Task: estimate the r²SCAN result for Fe2CoNi8 (C2/m).
Answer: energy above the hull (EAH) 51 meV/atom, atomisation energy per atom 4.71 eV per atom, DOS at E_F 0.76 per eV per atom, Sommerfeld constant without mass enhancement 19.7 mJ/(mol K²) and density 8.96 g/cm^3

Q: What does r²SCAN give for GdAu2 (I4/mmm)?
A: The energy above the hull (EAH) is 0.0 meV/atom, the atomisation energy per atom is 4.47 eV per atom, the DOS at E_F is 0.40 per eV per atom, the Sommerfeld constant without mass enhancement is 2.82 mJ/(mol K²), the density is 14.24 g/cm^3 and the spin-orbit-corrected formation energy per atom is -0.858 eV per atom.

Q: What does r²SCAN give for MoRh6Pt (P4/mmm)?
A: The energy above the hull (EAH) is 36 meV/atom, the atomisation energy per atom is 5.64 eV per atom, the DOS at E_F is 1.03 per eV per atom, the Sommerfeld constant without mass enhancement is 19.36 mJ/(mol K²), the density is 13.38 g/cm^3 and the spin-orbit-corrected formation energy per atom is -0.150 eV per atom.

Q: What does r²SCAN give for Au12Ge (Im-3)?
A: The energy above the hull (EAH) is 81 meV/atom, the atomisation energy per atom is 3.38 eV per atom, the DOS at E_F is 0.36 per eV per atom, the Sommerfeld constant without mass enhancement is 10.9 mJ/(mol K²), the density is 17.39 g/cm^3 and the spin-orbit-corrected formation energy per atom is 0.083 eV per atom.